crystal	symmetry	theory	result
SiH2Br2	C2/c	DFT (LDA)	unit cell volume 763.7 Å³; number of formula units Z 8
ZnSe (zinc selenide)	-	DFT-PBE	unit cell volume (Z = 4) 188.8 Å³
ZrSnPtTe6 (zirconium tin platinum telluride)	Cm	r2SCAN+D3(BJ)	unit cell volume 535.2 Å³; number of formula units Z 2
CoAgSb2 (cobalt silver antimonide)	P-3m1	r2SCAN+rVV10	unit cell volume 79.02 Å³; number of formula units Z 1
Sn3Ge3SeSTe4	Cm	DFT-r2SCAN	unit cell volume 692.7 Å³; number of atoms in the cell 24
FeB-type TiSi	Pnma	r2SCAN-L	unit cell volume (Z = 4) 117.8 Å³
Na2ErYTe4 (sodium erbium yttrium telluride)	P2/m	r2SCAN+rVV10	unit cell volume (Z = 1) 246.4 Å³; volume per atom 30.80 Å³
NaLaZr2O6 (sodium lanthanum zirconium oxide)	Fm-3m	DFT-PBEsol	unit cell volume 554.4 Å³; number of atoms in the cell 40
intermetallic CoAgCu	P3m1	EAM (force field)	unit cell volume 41.08 Å³; number of atoms in the cell 3; volume per atom 13.69 Å³
KNaBeGeCl6	R3	PET-MAD-S 1.6+D3(BJ) (machine-learned potential)	unit cell volume (hexagonal axes) 814.3 Å³; number of formula units Z 3
intermetallic MgNbRuIn	F-43m	r2SCAN+rVV10	unit cell volume (16 atoms) 267.2 Å³; volume per atom 16.70 Å³
NiFe2O4 (nickel iron oxide)	Pmma	r2SCAN+U	unit cell volume (Z = 6) 440.6 Å³; volume per atom 10.49 Å³